When MgZrTiO5 [Cmc21] is calculated with HSE06 hybrid DFT, the maximum phonon frequency at Γ (simulation cell) is 769.5 1/cm and the mixing enthalpy with respect to Cmcm MgTi2O5 and Cmcm MgZr2O5 is 14.90 meV/atom.